HSEsol predicts that CoNi (space group Pnma) (remark: doubtful: it relaxed to a cell whose proportions differ from the given one's by over 8%) has a unit cell volume of 86.38 Å³ and a number of formula units Z of 4.
r²SCAN predicts that Mn5Ga8 (space group I4/mmm) has a unit cell volume (26 atoms) of 408.2 Å³.
GGA-PBEsol predicts that W3RuN4 (space group P-3m1) has a unit cell volume of 79.46 Å³ and a number of atoms in the cell of 8.
GGA-PBEsol gives Ti2Al2CN (space group Imm2) a unit cell volume (12 atoms) of 146.2 Å³.